{"formula": "spinel Mg2GeO4(110) with a B2 HoRh(110) overlayer", "xc": "r²SCAN+rVV10", "minimum interfacial distance [Å]": 2.20, "interface dipole potential step ΔV [eV]": -0.659}
{"formula": "monoclinic B4C(010) with a fcc Al(111) overlayer, lattice match 2", "xc": "r²SCAN+rVV10", "minimum interfacial distance [Å]": 2.02, "interface dipole potential step ΔV [eV]": -0.0572}
{"formula": "tetragonal InGaAs2(112) [zincblende (110)] with a tetragonal Nb3Si2(110) overlayer", "xc": "r²SCAN+rVV10", "minimum interfacial distance [Å]": 2.34, "interface dipole potential step ΔV [eV]": 0.25}
{"formula": "P42/mnm ZnSb2O6(101) on P3221 SiO2(10-10)", "xc": "r²SCAN+rVV10", "minimum interfacial distance [Å]": 1.61}
{"formula": "monoclinic Cu2SiS3(010) with a monoclinic MoO2(10-1) overlayer", "xc": "r²SCAN+rVV10", "minimum interfacial distance [Å]": 1.62, "interface dipole potential step ΔV [eV]": 0.84}
{"formula": "monoclinic Al2O3(100) with an AlB2-type YSi2(10-10) overlayer", "xc": "r²SCAN+rVV10", "minimum interfacial distance [Å]": 2.80, "interface dipole potential step ΔV [eV]": 0.63}
{"formula": "zinc-blende AlSb(110) with a bcc Ra(110) overlayer", "xc": "r²SCAN+rVV10", "minimum interfacial distance [Å]": 3.34, "interface dipole potential step ΔV [eV]": -2.12}
{"formula": "cubic TaN(100) with a tetragonal TaP(001) overlayer", "xc": "r²SCAN+rVV10", "minimum interfacial distance [Å]": 2.07}